Calculated properties

Compound, Theory, Shortest distance across the interface [Å], Interface dipole Δ [eV]
ZrN(100) [Fm3̄m]/Ga₂AsP(100) [P4̄m2] [zincblende (110)], r2SCAN+rVV10, 2.67, -2.61
TiN(100) [Fm3̄m]/Ge(100) [Fd3̄m], r2SCAN+rVV10, 2.65, -1.88
YSi₂(103) [I4₁/amd]/GeSe(100) [Pnma], r2SCAN+rVV10, 2.57, 0.01
LuMg(100) [Pm3̄m]/Si₃N₄(101̄0) [P6₃/m], r2SCAN+rVV10, 2.16, -1.54